{"formula": "Ga5 La1 Rh2", "sg": "Immm", "xc": "r²SCAN", "convex hull distance ΔE_hull [meV per atom]": 44, "E_coh [eV atom⁻¹]": 4.33, "DOS at E_F [per eV per atom]": 0.39, "bare electronic specific heat coefficient γ [mJ/(mol K²)]": 7.36, "density ρ [g cm⁻³]": 7.91}
{"formula": "Ba3Pd2Ga4", "sg": "P-6m2", "xc": "r²SCAN", "convex hull distance ΔE_hull [meV per atom]": 81, "E_coh [eV atom⁻¹]": 3.43, "DOS at E_F [per eV per atom]": 0.62, "bare electronic specific heat coefficient γ [mJ/(mol K²)]": 13.05, "density ρ [g cm⁻³]": 5.96}
{"formula": "Au1 La4 P1 S2", "sg": "P2/m", "xc": "r2SCAN+rVV10", "convex hull distance ΔE_hull [meV per atom]": 90, "E_coh [eV atom⁻¹]": 5.65, "DOS at E_F [per eV per atom]": 0.66, "bare electronic specific heat coefficient γ [mJ/(mol K²)]": 12.48, "density ρ [g cm⁻³]": 6.53, "formation energy with SOC [eV atom⁻¹]": -1.858}
{"formula": "Ta4CoAs", "sg": "I422", "xc": "r²SCAN", "convex hull distance ΔE_hull [meV per atom]": 0.0, "E_coh [eV atom⁻¹]": 6.95, "DOS at E_F [per eV per atom]": 0.31, "bare electronic specific heat coefficient γ [mJ/(mol K²)]": 4.44, "density ρ [g cm⁻³]": 14.88, "formation energy with SOC [eV atom⁻¹]": -0.394}
{"formula": "Mn1 Si1 Y2", "sg": "Amm2", "xc": "r²SCAN", "convex hull distance ΔE_hull [meV per atom]": 38, "E_coh [eV atom⁻¹]": 4.55, "DOS at E_F [per eV per atom]": 0.73, "bare electronic specific heat coefficient γ [mJ/(mol K²)]": 6.88, "density ρ [g cm⁻³]": 4.62}
{"formula": "YAu2Ga", "sg": "P63/mmc", "xc": "r²SCAN", "convex hull distance ΔE_hull [meV per atom]": 17, "E_coh [eV atom⁻¹]": 4.20, "DOS at E_F [per eV per atom]": 0.47, "bare electronic specific heat coefficient γ [mJ/(mol K²)]": 4.44, "density ρ [g cm⁻³]": 11.38, "formation energy with SOC [eV atom⁻¹]": -0.769}
{"formula": "Hf3 N1 Sc1", "sg": "Pmn2₁", "xc": "r²SCAN", "convex hull distance ΔE_hull [meV per atom]": 73, "E_coh [eV atom⁻¹]": 6.39, "DOS at E_F [per eV per atom]": 0.68, "bare electronic specific heat coefficient γ [mJ/(mol K²)]": 8.05, "density ρ [g cm⁻³]": 10.57, "formation energy with SOC [eV atom⁻¹]": -0.809}
{"formula": "Al2 Mo3 Nb3", "sg": "R32", "xc": "r²SCAN", "convex hull distance ΔE_hull [meV per atom]": 30, "E_coh [eV atom⁻¹]": 5.68, "DOS at E_F [per eV per atom]": 0.94, "bare electronic specific heat coefficient γ [mJ/(mol K²)]": 17.76, "density ρ [g cm⁻³]": 7.94}
{"formula": "Ir1 Rh1 Zn6", "sg": "Pmm2", "xc": "r²SCAN", "convex hull distance ΔE_hull [meV per atom]": 17, "E_coh [eV atom⁻¹]": 2.99, "DOS at E_F [per eV per atom]": 0.35, "bare electronic specific heat coefficient γ [mJ/(mol K²)]": 6.64, "density ρ [g cm⁻³]": 10.51, "formation energy with SOC [eV atom⁻¹]": -0.308}
{"formula": "Ga1 Mg1 Zn3", "sg": "P2₁/m", "xc": "r²SCAN", "convex hull distance ΔE_hull [meV per atom]": 77, "E_coh [eV atom⁻¹]": 1.82, "DOS at E_F [per eV per atom]": 0.21, "bare electronic specific heat coefficient γ [mJ/(mol K²)]": 2.45, "density ρ [g cm⁻³]": 5.78}
{"formula": "Mg1 Sn4", "sg": "P2₁/c", "xc": "r²SCAN", "convex hull distance ΔE_hull [meV per atom]": 154, "E_coh [eV atom⁻¹]": 2.87, "DOS at E_F [per eV per atom]": 0.36, "bare electronic specific heat coefficient γ [mJ/(mol K²)]": 4.25, "density ρ [g cm⁻³]": 5.81, "formation energy with SOC [eV atom⁻¹]": 0.076}
{"formula": "ZrSe", "sg": "P63/mmc", "xc": "r²SCAN", "convex hull distance ΔE_hull [meV per atom]": 104, "E_coh [eV atom⁻¹]": 5.56, "DOS at E_F [per eV per atom]": 0.36, "bare electronic specific heat coefficient γ [mJ/(mol K²)]": 1.70, "density ρ [g cm⁻³]": 7.07}